Simulation summary

| Compound | Symmetry | Theory | Remark | Result |
|---|---|---|---|---|
| TlErTe2 | R-3m, No. 166 | r2SCAN | not the ground state; doubtful: the cell isn't fully relaxed | magnetic moment 2.93 μB per formula unit |
| SrVGeO5 | C2/c | PBE+U | other calculations of this phase find no net moment | magnetic moment 1.00 μB per formula unit |
| ScV2O4 | P3121, No. 152 | r2SCAN | - | magnetic moment 0.00 μB per formula unit |
| KMnAlH6 | P-6m2, No. 187 | r2SCAN | - | total magnetic moment per formula unit 0.00 μB |